formula  space group  functional  E_form [eV atom⁻¹]
Sc3BiO  #221  r2SCAN+rVV10  -1.5
LaYIrO6  #163  r2SCAN  -2.4
ordered MoS0.5Se1.5  #8  r2SCAN+rVV10  -0.7
CaMg6La  #187  PBEsol  -0.1